Simulation summary

ZrNiC (space group P-62m, no. 189) by DFT-r2SCAN -> mean interband ε2 from 800 to 2500 nm 30
Sc3AgC (space group Imma) by DFT-r2SCAN -> mean interband ε2 from 800 to 2500 nm 18
Ag6AuSb (space group P-1, no. 2) by DFT-r2SCAN -> mean interband ε2 from 800 to 2500 nm 41
Zr2Zn16Al (space group R3m, no. 160) by DFT-r2SCAN -> mean interband ε2 from 800 to 2500 nm 35
Ca3Pd4Sb4 (space group Immm, no. 71) by DFT-r2SCAN -> mean interband ε2 from 800 to 2500 nm 16
LaPtAl6 (space group P4/mmm, no. 123) by DFT-r2SCAN -> mean interband ε2 from 800 to 2500 nm 35
Cr2Co3Zn (space group P4/mmm, no. 123) by DFT-r2SCAN -> mean interband ε2 from 800 to 2500 nm 35
BaPt3GeSi (space group Cmcm, no. 63) by DFT-r2SCAN -> mean interband ε2 from 800 to 2500 nm 18
TaFe2Ru (space group P4mm) by DFT-r2SCAN -> mean interband ε2 from 800 to 2500 nm 45
Cu5Au4 (space group P-1, no. 2) by DFT-r2SCAN -> mean interband ε2 from 800 to 2500 nm 15
Y2C2F (space group C2/c, no. 15) by DFT-r2SCAN -> mean interband ε2 from 800 to 2500 nm 13
CaZnSn (space group P6_3/mmc, no. 194) by DFT-r2SCAN -> mean interband ε2 from 800 to 2500 nm 16
LaNiZn2Ga (space group P4/mmm, no. 123) by DFT-r2SCAN -> mean interband ε2 from 800 to 2500 nm 24
TiCrAs (space group P-62m, no. 189) by DFT-r2SCAN -> mean interband ε2 from 800 to 2500 nm 30
V5Cr3 (space group P4/mmm, no. 123) by DFT-r2SCAN -> mean interband ε2 from 800 to 2500 nm 21
Ba2Ga5Ge3 (space group Ibam, no. 72) by DFT-r2SCAN -> mean interband ε2 from 800 to 2500 nm 29
SrLa2GeN (space group P4/mmm) by r2SCAN+rVV10 -> mean interband ε2 from 800 to 2500 nm 11
Li2Nd2Ge3 (space group Cmcm, no. 63) by DFT-r2SCAN -> mean interband ε2 from 800 to 2500 nm 21
Cu3Sn4O12 (space group Im-3, no. 204) by DFT-r2SCAN -> mean interband ε2 from 800 to 2500 nm 0.49
Sm2Mn3Cu9P7 (space group P-6) by DFT-r2SCAN -> mean interband ε2 from 800 to 2500 nm 18
Ti3Ir2Si3 (space group Cmcm) by DFT-r2SCAN -> mean interband ε2 from 800 to 2500 nm 27
Ti2Ru3Si (space group Cmmm, no. 65) by DFT-r2SCAN -> mean interband ε2 from 800 to 2500 nm 13
Pd4CuSn (space group C2/m, no. 12) by DFT-r2SCAN -> mean interband ε2 from 800 to 2500 nm 27
La2ThRe2N6 (space group I4/mmm, no. 139) by DFT-r2SCAN -> mean interband ε2 from 800 to 2500 nm 8.7